{"formula": "tetragonal HfO₂", "xc": "r2SCAN", "unit-cell volume [Å³]": 66.55, "number of formula units Z": 2}
{"formula": "GaRuFe", "sg": "Cm, no. 8", "xc": "MACE-MPA-0 (machine-learned potential)", "remark": "not the ground state", "volume of the unit cell (Z = 8) [Å³]": 323.8}